Computed values

Task: estimate the r²SCAN result for recoil-free γ-ray resonance absorption by antimony-121 in Sb<sub>2</sub>(PO<sub>4</sub>)<sub>3</sub> in R-3, rhombohedral.
Answer: mean isomer shift δ with respect to InSb 3.41 mm/s

Task: estimate the r2SCAN+SOC result for In2AsP in I-42d (remark: The undoped crystal's own electrons and holes change the coefficient by 10 μV/K or more up to 10¹⁸ per cm³ at 600 K and up to 10¹⁹ at 900 K, and the second set's often at heavier doping and lower temperature too. Those values hang on the gap, and on giving electrons and holes the same relaxation time. r2SCAN usually makes a gap too narrow. HSE06 gives these bands a gap of 0.88 eV).
Answer: σ/τ (undoped, 300 K) 2.7e-05 ×10¹⁸ per Ω m s, σ/τ (undoped, 600 K) 0.016 ×10¹⁸ per Ω m s and σ/τ (undoped, 900 K) 0.17 ×10¹⁸ per Ω m s

Q: What does r²SCAN give for PdInTaO<sub>6</sub> in P4<sub>2</sub>nm, tetragonal?
A: The 1D u<sub>rms</sub>(Pd) at 298 K is 0.050 Å, the 1D u<sub>rms</sub>(In) at 298 K is 0.063 Å, the 1D u<sub>rms</sub>(Ta) at 298 K is 0.056 Å and the 1D u<sub>rms</sub>(O) at 298 K is 0.076 Å.

Q: What does HSE06 give for B6MnO18Sr6Y in P-1, triclinic?
A: The electronic contribution to the dielectric constant is 3.08, the refr. index is 1.75, the refractive index anisotropy (Δn) is 0.063, the reflectivity below the band gap is 0.075 and the electronic contribution to the polarizability is 38.5 Å³ per formula unit.

Q: What does r²SCAN give for Hf<sub>2</sub>CoCuSn<sub>2</sub> in P3m1, trigonal?
A: The worst-axis ρ<sub>0λ</sub> is 270 ×10⁻¹⁶ Ω m².

Task: estimate the MACE-MPA-0 (machine-learned potential) result for BaZn2BiP in F222 (remark: doubtful).
Answer: maximum zone-centre phonon frequency ω<sub>max</sub> of the modelled cell 180.7 cm-1 and energy of mixing ΔE<sub>mix</sub> (reference states: BaZn<sub>2</sub>Bi<sub>2</sub> and BaZn<sub>2</sub>P<sub>2</sub>, both in space group I4/mmm) 77.88 meV per atom

Q: What does r²SCAN give for TiCo<sub>2</sub>H<sub>6</sub> in Immm, orthorhombic?
A: The shear modulus G is 56 GPa and the Young's modulus E is 141 GPa.

Q: What does r²SCAN give for AgSnNb<sub>2</sub>S<sub>4</sub> in P-3m1, trigonal?
A: The shear modulus G is 31.9 GPa, the Young's modulus E is 84.9 GPa, the negative ratio of transverse to axial strain is 0.33, the crystallographic density D<sub>x</sub> is 5.57 g/cm^3, the bulk modulus B is 82.8 GPa and the universal elastic anisotropy (A<sub>U</sub>) is 5.2.

Task: estimate the WC result for BaLiBi in P63/mmc.
Answer: cell volume per atom 32.3 A^3/atom

Q: What does r2SCAN+SOC give for electrons in NaTbS2 in R-3m?
A: The maximum power factor divided by relaxation time at 300 K is 12 ×10¹⁰ W/(m K² s), the maximum power factor divided by relaxation time at 600 K is 34 ×10¹⁰ W/(m K² s) and the maximum power factor divided by relaxation time at 900 K is 62 ×10¹⁰ W/(m K² s).

Q: What does r2SCAN-L give for FeBe<sub>3</sub> in P4/mmm, tetragonal (remark: not the ground state; doubtful: it relaxed to a cell whose proportions differ from the given one's by over 8%)?
A: The N(E) within ~0.4 eV of E<sub>F</sub> is 0.396 states/eV per atom and the largest atomic spin magnetic moment is 1.472 μB.

Task: estimate the r2SCAN+rVV10 and r2SCAN result for ZnGaAlTe4 in I-4 (remark: signs depend on the cell's orientation).
Answer: piezoelectric modulus e<sub>14</sub> 0.05 C/m², piezoelectric modulus e<sub>15</sub> 0.03 C/m², piezoelectric modulus e<sub>31</sub> 0.02 C/m² and piezoelectric modulus e<sub>36</sub> 0.08 C/m²

Task: estimate the r2SCAN+DMFT at 600 K with a fixed double counting result for orthorhombic MnCoSi in Pnma, orthorhombic.
Answer: share of the density of states projected onto magnetic ions at the poorer gap edge in dynamical mean-field theory (0 if there is no gap or a wide band sets it) 0.00 % and mean long-time local moment on manganese in dynamical mean-field theory 2.54 μB

Q: What does r²SCAN give for KInW2O8 in P-3m1?
A: The potassium electric field gradient (V<sub>zz</sub>) is -2.38 ×10²¹ V/m², the asymmetry parameter of the electric field gradient at K is 0.00, the magnitude of C<sub>Q</sub>(K) is 3.47 MHz, the frequency of the uppermost K NQR line is 1.73 MHz, the indium electric field gradient (V<sub>zz</sub>) is -2.58 ×10²¹ V/m² and the asymmetry parameter of the electric field gradient at In is 0.00.

Task: estimate the r2SCAN+rVV10 result for BaSrPtAl in R3m, rhombohedral.
Answer: magnitude of C<sub>Q</sub>(Sr) 4.94 MHz, frequency of the uppermost Sr NQR line 0.824 MHz, aluminum electric field gradient (V<sub>zz</sub>) 3.00 ×10²¹ V/m², asymmetry parameter of the electric field gradient at Al 0.00, magnitude of C<sub>Q</sub>(Al) 10.6 MHz and frequency of the uppermost Al NQR line 3.19 MHz

Q: What does optB86b-vdW give for BaSrCd4Ag2Zn2 in Amm2?
A: The N(E) within ~0.4 eV of E<sub>F</sub> is 0.560 states/eV per atom.

Task: estimate the PBEsol+DMFT result for CrB<sub>3</sub> in R-3m, rhombohedral (constrained to the ReB<sub>3</sub> lattice).
Answer: largest paramagnetic-state d-shell local moment at long times 0.372 μB and max. d-shell μ<sub>inst</sub> 1.997 μB

Task: estimate the r²SCAN result for YGaO<sub>3</sub> in C2/c, monoclinic (T = 600 K).
Answer: lattice contribution to the thermal conductivity along a within one grain of size 100 nm 2.3 W/m·K, κ<sub>L</sub> along b in a single 100 nm grain 2.0 W/m·K and lattice thermal conductivity along the c axis within a single 100 nm grain 3.0 W/m·K

Q: What does HSE06 give for CoIn<sub>2</sub>SnO<sub>6</sub> in R3, rhombohedral?
A: The calculated band gap E<sub>g</sub> is 2.15 eV.

Task: estimate the r2SCAN shifted to the HSE06 gap result for Ruddlesden–Popper NaPrTiO<sub>4</sub> (remark: 4f levels left out).
Answer: photon energy at which the direct absorption coefficient reaches 1 μm⁻¹ 4.54 eV, calculated absorption onset relative to the band gap 0.27 eV, photon energy at which the direct absorption coefficient reaches 10 μm⁻¹ 5.66 eV, coefficient of direct absorption for 589 nm light 0.00 per μm and η<sub>max</sub> of an ideal 0.5 μm thick solar cell (direct transitions only) 0.0 %

Q: What does r²SCAN give for SrRu<sub>2</sub>Si<sub>2</sub> in Fddd, orthorhombic?
A: The shear modulus G is 48.3 GPa, the Young's modulus E is 128 GPa, the negative ratio of transverse to axial strain is 0.32, the crystallographic density D<sub>x</sub> is 5.95 g/cm^3, the bulk modulus B is 112 GPa and the universal elastic anisotropy (A<sub>U</sub>) is 1.3.

Task: estimate the r2SCAN+U+rVV10 result for Sn2WF8 in C2/m (remark: has imaginary modes; without LO-TO splitting).
Answer: top zone-centre optical mode 611 cm-1

Task: estimate the r²SCAN result for La<sub>2</sub>Rh<sub>2</sub>Si in C2/c, monoclinic (remark: metallic, and in good metals electrons carry most of the heat).
Answer: bulk-to-shear modulus ratio 4.06, speed of longitudinal sound waves 3.86 km s⁻¹, transverse sound velocity 1.66 km s⁻¹, average sound velocity 1.88 km s⁻¹, Debye characteristic temperature 201 K and theoretical minimum κ<sub>L</sub> 0.52 W/m·K

Q: What does r²SCAN give for ordered Mg<sub>0.25</sub>Zn<sub>0.75</sub>Al<sub>3</sub> in P4/mmm, tetragonal?
A: The shear modulus G is 32.5 GPa, the Young's modulus E is 86.5 GPa, the negative ratio of transverse to axial strain is 0.33, the crystallographic density D<sub>x</sub> is 3.51 g/cm^3, the bulk modulus B is 85.2 GPa and the universal elastic anisotropy (A<sub>U</sub>) is 0.15.